Compound & Space group & Case & Method & Undoped Seebeck coefficient at room temperature [uV/K] \\
\hline
tin germanide Sn$_3$Ge & Pmn2$_1$ & temperature: 300, bands: hse06 & Boltzmann transport at a constant relaxation time (r²SCAN's bands fitted to HSE06's, with spin-orbit coupling) & -93 \\